Simulation summary

* K2Ga2Sb2O7 (P-3m1, No. 164): r²SCAN gap slope with pressure -63.3 meV/GPa, computed gap slope with log volume 2.61 eV, computed least direct gap slope with log volume 1.60 eV, hydrostatic bulk modulus 41.2 GPa
* InSb2S4Cl (C2/m, No. 12), CB electrons: HSE06+SOC Seebeck coefficient at 300 K (doping 1e+18 per cm³) -522 μV/K, Seebeck coefficient at 300 K (doping 1e+19 per cm³) -326 μV/K, Seebeck coefficient at 300 K (doping 1e+20 per cm³) -135 μV/K, Seebeck coefficient at 300 K (doping 1e+21 per cm³) -18 μV/K
* Hf2TiSnS8 (C2/m, No. 12), 2D sheet, 1L: rVV10 cleavage energy 0.36 J/m2
* Ca3Si2 (P4/mbm, No. 127): r²SCAN shear modulus 33.3 GPa, Young's modulus 80.1 GPa, Poisson ratio 0.20, density 2.23 g/cm³, hydrostatic bulk modulus 44.6 GPa, universal anisotropy index 0.26
* SrCaMg2Bi4 (I4mm): r2SCAN+rVV10 unscreened plasma energy of free electrons 4.23 eV, least unscreened plasma energy over polarisations 0.39 eV, lowest plasmon 1.69 eV, width of clear window above plasmon 0.00 eV, sunlight absorbed by an opaque piece 51 %, daylight through a 10 nm film 44 %
* YMgCo4 (F-43m, No. 216): r²SCAN absorption of a small sphere in water (400 to 700 nm) 19 μm²/μm³, absorption of a small sphere in water (700 to 1350 nm) 3.9 μm²/μm³
* trigonal CaZn2As2(10-11) on a hexagonal ZnO(10-10) substrate: r2SCAN+rVV10 work of separation 1.13 J/m², shortest distance across 2.00 Å, interface dipole -0.442 eV
* KSb2 (C2/m), at 300 K: r2SCAN+rVV10 cubic forces at classical thermal displacements percent of harmonic 23, four phonon percent of heat carrying phonons scattering 14, tunnelling percent of conductivity 6